Calculated properties

GeN$_4$Sc$_2$Zn (I-4, tetragonal), +1.6% biaxial strain in the (110) plane | HISS | calculated smallest direct gap 4.607 eV
SrPtGe3 (I4mm) | r2SCAN+SOC (remark: The undoped crystal's own electrons and holes change the coefficient by 10 μV/K or more up to 10²¹ per cm³ at 300 K, up to 10²¹ at 600 K and up to 10²¹ at 900 K, and the second set's often at heavier doping and lower temperature too. Those values, of which some even have their sign reversed, hang on the overlap, and on giving electrons and holes the same relaxation time. HSE06 gives these bands no gap) | undoped conductivity over relaxation time (300 K) 420 ×10¹⁸ per Ω m s | undoped conductivity over relaxation time (600 K) 420 ×10¹⁸ per Ω m s | undoped conductivity over relaxation time (900 K) 420 ×10¹⁸ per Ω m s
NTi$_2$Zn (R-3m, rhombohedral) | PET-OMat-S (machine-learned potential) | lowest optical phonon at the zone centre (negative if imaginary) 126.8 cm⁻¹
Ba4GeBr4 (C2/m) | r2SCAN+rVV10 shifted to the HSE06 gap | calculated onset above band gap 0.10 eV | onset of direct absorption at 10 per μm 1.70 eV | direct absorption at 589 nm 29 per μm | efficiency of an ideal solar cell 0.5 μm thick by direct absorption 27.6 %
Ba$_3$Li$_4$Sn$_8$ (C2/m, monoclinic) | r2SCAN+SOC (remark: The undoped crystal's own electrons and holes change the coefficient by 10 μV/K or more up to 10²⁰ per cm³ at 300 K, up to 10²¹ at 600 K and up to 10²¹ at 900 K, and the second set's often at heavier doping and lower temperature too. Those values, of which some even have their sign reversed, hang on the overlap, and on giving electrons and holes the same relaxation time. r2SCAN can close a real gap. HSE06 gives these bands no gap) | undoped Seebeck coefficient (300 K) -37 μV/K | undoped Seebeck coefficient (600 K) -45 μV/K | undoped Seebeck coefficient (900 K) -41 μV/K
F$_6$MnSi (R-3, rhombohedral), (0001) surface, top layer half a plane of Mn, then 3 F | r2SCAN+U | empty surface states below conduction bottom 0.17 eV | tensile surface stress averaged over directions -0.5 N/m
BCuS$_2$ (P2$_1$, monoclinic) | DFT (r2SCAN) | mean electron effective mass 0.84 m_e
Al$_2$OTi$_6$ (Fm-3m, cubic) | MS-B86bl | volume 15.2 Å³/atom
AgCl$_4$KMg (P2$_1$/m, monoclinic) | r2SCAN+rVV10 shifted to the HSE06 gap | refractive index at long wavelengths 1.69 | electronic permittivity 2.87 | refractive index at 589 nm 1.72 | birefringence at long wavelengths 0.033 | birefringence at 589 nm 0.035 | Abbe number 44
C$_{13}$H$_{18}$O$_2$S$_5$ (C2/c, monoclinic) | r2SCAN+rVV10 | mean Bader basin volume (C) 8.9 Å³ | mean Bader basin volume (H) 6.7 Å³ | mean Bader basin volume (O) 17.5 Å³ | mean Bader basin volume (S) 25.7 Å³
Ba2HgGe (Fm-3m) | DFT (LDA) | lowest optical phonon at the zone centre (negative if imaginary) 54.21 cm⁻¹
Zn(0001)/polar orthorhombic hafnia-type HfO$_2$(210) | r2SCAN+rVV10 (remark: this method failed a lab check: a work of adhesion's change between two substrates) | work of separation 0.780 J/m² | work of adhesion (at most twice the metal's surface energy) 0.781 J/m² | contact angle 69.3 degrees
Al$_3$O$_8$Pb$_2$Sm (Pn-3m, cubic) | DFT (r2SCAN) | static dielectric constant 14.6
GdRbSTe (R3m, rhombohedral) | r2SCAN+rVV10 | energy above hull 34 meV/atom | cohesive energy 4.53 eV/atom | density 5.20 g/cm³ | formation energy with spin-orbit coupling -1.849 eV/atom
AsIn$_2$P (Pmc2$_1$, orthorhombic) | GFN1-xTB (tight binding) | volume 27.2 Å³/atom
Mg$_2$S$_2$SeZn (Cmc2$_1$, orthorhombic), missing S atom ($\mathrm{V_{S}}$) | hybrid DFT (HSE06) | transition level above valence band (+2/0) 1.93 eV | transition level below conduction band (+2/0) 1.88 eV | transition level above valence band (0/-1) 3.77 eV | transition level below conduction band (0/-1) 0.04 eV
CsClF2 (Pnnm) | DFT (r2SCAN) | electron density of states mass 9.6 m_e | effective density of conduction states at 300 K 7.4e+20 per cm³ | distance to the next conduction band 0.00 eV | hole mass 11 m_e | hole density of states mass 9.2 m_e | effective density of valence states at 300 K 6.9e+20 per cm³
K$_3$NaSe$_2$ (P-4m2, tetragonal) | DFT-PBEsol | static dielectric constant 7.6
Ca2Cu (Pnma), (001) surface, ending in Ca over Ca and Cu | r2SCAN+rVV10 | work function 2.95 eV
AuLa$_2$Mg$_4$Ni (Amm2, orthorhombic) | DFT (r2SCAN) | bulk modulus 54 GPa
Ga$_4$MnRh$_5$ (P4/mmm, tetragonal) | DFT (r2SCAN) | unscreened plasma energy of free electrons 4.20 eV | least unscreened plasma energy over polarisations 3.62 eV | lowest plasmon 19.44 eV | sunlight absorbed by an opaque piece 47 % | daylight through a 10 nm film 24 % | width of hyperbolic range 0.00 eV
CdCu$_2$GeSeTe$_3$ (Cm, monoclinic), -0.75% biaxial strain in the (001) plane | optB86b-vdW | density of states within about 0.2 eV of the Fermi level 0.053 states/eV per atom
GaNi$_2$SbTi$_2$ (I-42d, tetragonal) | DFT (r2SCAN) | energy above hull 0.0 meV/atom | cohesive energy 4.66 eV/atom | density 6.97 g/cm³ | formation energy with spin-orbit coupling -0.650 eV/atom
AsCrNi (P-62m, hexagonal) | DFT-PBEsol | phonon-limited resistivity at 300 K 91.0 μΩ cm